Simulation summary

HSE gives LaCoGa5 (P4/mmm, no. 123) an elastic stiffness coefficient c33 of 177.0 GPa, an elastic stiffness coefficient c44 of 50.73 GPa, a ν_H of 0.218, a polycrystalline longitudinal elastic wave velocity v_l of 4.854 km s⁻¹, a S-wave velocity of the polycrystalline material of 2.916 km s⁻¹ and a Debye temperature (elastic) of 363.5 K.
r²SCAN+rVV10 predicts that LaS (P6_3/mmc, no. 194) has a colour parameter L* of 62, a CIE 1976 a* coordinate of 13, a b* of 26 and a chroma in the CIE L*a*b* colour space of 29.